PBE gives S4SiSr2 (P21) a magnetic moment per formula unit of 0.00 μB.

r2SCAN gives B2Ir5Mn2Sn (P4/mbm) a magnetic moment per formula unit of 0.00 μB.

r2SCAN gives Al2MnPt (P4/mmm) (remark: the magnetic order is undecided) a magnetic moment per formula unit of 0.00 μB.

HSE06 gives NdRbS2 (R-3m) (remark: other calculations of this phase find no net moment) a magnetic moment per formula unit of 3.0 μB.

r2SCAN predicts that Ca2OSe (Pmmm) has a magnetic moment per formula unit of 0.00 μB.

r2SCAN gives BaNaNbO6Ti (R3m) a magnetic moment per formula unit of 0.00 μB.

r2SCAN predicts that MnO6Si2Sr (C2/c) has a magnetic moment per formula unit of 0.00 μB.

LDA gives GeMn2 (P63/mmc) (remark: other calculations of this phase find no net moment) a magnetic moment per formula unit of 4.70 μB.